Calculated properties

Compound	Space group	System	observed	Method	Remark	Result
lanthanum rhodium oxide (LaRhO$_3$)	#63	-	LaRhO3 (perovskite, Pnma): density = 7.866 g/cm³ (from unit-cell volume)	DFT-r2SCAN	-	modulus of rigidity (G) 81.1 GPa; modulus of elasticity 214 GPa; Poisson's ratio σ 0.32; theoretical density 7.80 g cm⁻³; bulk modulus 191 GPa; universal elastic anisotropy index 0.64
hexagonal tungsten silicide	-	electron transport	-	r2SCAN + SOC	The undoped crystal's own electrons and holes change the coefficient by 10 μV/K or more up to 10¹⁹ per cm³ at 300 K, up to 10²⁰ at 600 K and up to 10²⁰ at 900 K, and the second set's often at heavier doping and lower temperature too. Those values, of which some even have their sign reversed, hang on the gap, and on giving electrons and holes the same relaxation time. HSE06 gives these bands a gap of 0.41 eV	Seebeck coefficient (1e+18 cm⁻³ doping, 300 K) -66 μV/K; Seebeck coefficient (1e+19 cm⁻³ doping, 300 K) -220 μV/K; Seebeck coefficient (1e+20 cm⁻³ doping, 300 K) -109 μV/K; Seebeck coefficient (1e+21 cm⁻³ doping, 300 K) -67 μV/K
ZnNiCr$_4$O$_8$	#8	-	-	r2SCAN+U shifted to the HSE06 gap	-	long-wavelength index of refraction 2.10; optical dielectric constant 4.40; optical constant n at 589 nm 2.15; birefringence Δn at long wavelengths 0.011; birefringence value (Δn) at λ = 589 nm 0.014; Abbe coefficient 28
Bi(HSeO$_3$)(SeO$_3$)	#9	electron transport	-	HSE06 + SOC	-	Seebeck coefficient (1e+18 cm⁻³ doping, 300 K) -619 μV/K; Seebeck coefficient (1e+19 cm⁻³ doping, 300 K) -421 μV/K; Seebeck coefficient (1e+20 cm⁻³ doping, 300 K) -224 μV/K; Seebeck coefficient (1e+21 cm⁻³ doping, 300 K) -51 μV/K
BaCu$_2$S$_2$	#141	-2% (001) biaxial strain	-	DFT-r2SCAN	-	strain energy per atom 4.507 meV atom⁻¹; average in-plane stress (σ$_{xx}$ + σ$_{yy}$)/2 (tensile > 0) -1.508 GPa
RbNaCdCl$_4$	#11	-	-	r2SCAN + SOC	-	r²SCAN energy gap with spin-orbit interaction 4.42 eV
Fe$_7$Co	#229	-	-	DFT-r2SCAN	-	Im ε$_{inter}$ at ħω = 3 eV 15; Im ε$_{inter}$ at ħω = 5 eV 6.0
Co$_4$Ir	#87	193Ir Mössbauer effect	-	DFT-r2SCAN	-	isomeric shift of iridium referred to Ir metal 0.85 mm/s
CdZn2O3	Cc	-	-	DFT-HSE06	-	calculated min. direct gap 1.72 eV; calculated band gap in the presence of spin-orbit coupling 1.70 eV
SrRhRuO$_6$	#149	-	-	DFT-HSE06	-	calculated min. direct gap 1.29 eV
NH4Gd(C2O4)2·H2O	P2/c	-	-	r2SCAN+rVV10	-	mean Bader atomic volume of nitrogen 18.3 Å³; mean Bader atomic volume of hydrogen 2.5 Å³; mean Bader atomic volume of gadolinium 13.6 Å³; mean Bader atomic volume of carbon 5.0 Å³; mean Bader atomic volume of oxygen 16.3 Å³
Cr$_2$Mn$_3$Ga	#123	-	-	DFT-r2SCAN	-	d(log moment)/d(log volume) 0.90; bulk modulus 76.4 GPa